compound	space group	functional	result
Cu<sub>4</sub>I<sub>3</sub>Cl	#215	GFN1-xTB (tight binding)	volume of the unit cell 219.0 Å³; number of formula units Z 1
Ta<sub>2</sub>CrAlO<sub>8</sub>	#35	PBE0	cell volume (24 atoms) 253.2 Å³
ZrSe<sub>2</sub> (zirconium diselenide)	#61	HSE06	volume of the unit cell 549.7 Å³; number of atoms in the cell 24
AlGa<sub>3</sub>PSb<sub>3</sub>	#25	PBEsol	unit cell volume 210.7 Å³; number of atoms in the cell 8
Cu5Si	Amm2	r2SCAN	volume of the unit cell (12 atoms) 139.6 Å³
Ba2Au4InSi3	P-4m2	r2SCAN	unit-cell volume (10 atoms) 224.4 Å³
monoclinic CaSi<sub>2</sub>O<sub>5</sub>	-	r2SCAN+rVV10	conventional cell volume (Z = 4) 318.7 Å³
W<sub>3</sub>Ti<sub>2</sub>	#166	LDA	volume of the conventional unit cell (hexagonal axes) 229.4 Å³; number of formula units Z 3; volume per atom 15.29 Å³